Crystal, Symmetry, System, Method, Remark, Result, lab value
intermetallic IrBe2, #129, -, DFT-PBEsol, -, E_f -0.38 eV/atom, -
CsNaO, R-3m, -, vdW-DF3-opt2, -, E_exf per unit area 10.3 meV/Å^2, -
MoNiAs2 (molybdenum nickel arsenide), #11, -, DFT-r2SCAN, -, magnetic moment 0.00 Bohr magnetons per atom, -
ZnSiB2O6, #148, -, DFT-HSE06, -, static dielectric constant κ 9.8, -
NaHg2InO4, C2/m, -, "an independent-particle absorption spectrum (r2SCAN+rVV10, shifted to HSE06's gap)", -, birefringence Δn at 589 nm 0.365; real refractive index (589 nm) 2.20; theoretical absorption onset relative to the band gap 0.46 eV, -
scheelite-type zirconium orthogermanate (001), -, 10.5 Å thick, HSE06@PBE, -, "theoretical direct gap Eg,dir 5.976 eV", -
orthorhombic lanthanum rhodium oxide, -, -, DFT-HSE06, -, theoretical bandgap energy 2.16 eV, band gap 1.35 eV
BaMnFe3O7 (barium manganese iron oxide), #9, -, DFT-HSE06, -, magnetic moment 0.00 Bohr magnetons per atom, -
KCuP, P63/mmc, -, DFT-PBEsol, -, DOS within ~0.2 eV of EF 0.632 states/eV per atom, -
ordered Hf0.75Zr0.25S2, #12, "sheet, 1L", PBE+D3(BJ), -, cleaving energy 0.40 J/m2, -
hexagonal vanadium diboride, -, -, RPBE, -, DOS within ~0.4 eV of EF 0.389 states/eV per atom, -
V8Al3B6 (vanadium aluminum boride), #65, -, DFT-r2SCAN, -, atomic volume 10.7 A^3/atom, -
NbNS, #59, -, DFT-r2SCAN, or more, m*e along the heaviest axis 50 m_e, -
GeO (germanous oxide), #129, -, DFT-HSE06, -, magnetic moment 0.00 Bohr magnetons per atom, -
MgCu2-type W2Zr, -, -, PET-OMat-S (machine-learned potential), -, E_f -0.13 eV/atom, -
GaB3P4, #215, -, DFT-PBEsol, -, K0 139 GPa, -
ZnV2O6 (zinc metavanadate), #141, -, r2SCAN+U, -, theoretical density 2.11 g cm⁻³, ZnV2O6 (C2): density 4350 kg/m³
AuRb2ICl6, #65, -, r2SCAN+rVV10, -, lowest zone-center optical phonon frequency 10 cm⁻¹; frequency of the highest optical mode at the Γ point (LO–TO splitting included) 369 cm⁻¹, -
CsZnF3 (cesium trifluorozincate), #194, -, DFT-r2SCAN, -, theoretical density 4.72 g cm⁻³; energy relative to competing phases 10 meV atom⁻¹; cohesive energy Ec 3.73 eV/atom, -
La2FeAlO6 (lanthanum iron aluminum oxide), #148, -, r2SCAN+U, -, theoretical Eg (direct) 2.67 eV, -
Si2GeO6, #5, "neutral point defect O_i, 36-atom host supercell", DFT-PBE, -, theoretical maximum bandgap in the neighbourhood of the Fermi energy 3.804 eV; theoretical HOMO-LUMO gap 3.804 eV, -
ZrSnS4, P-3m1, -, r2SCAN+rVV10, -, theoretical density 4.09 g cm⁻³; cohesive energy Ec 4.78 eV/atom, -
zinc-blende CdS, F-43m, -2.4% biaxial strain in the (001) plane, DFT-PBE, -, me* 0.12 m_e, unstrained CdS (P63mc): electron mass 0.2 m_e (at Γ)
Mg4CdS5, R-3m, -, r2SCAN+rVV10, -, magnetic moment 0.00 Bohr magnetons per atom, -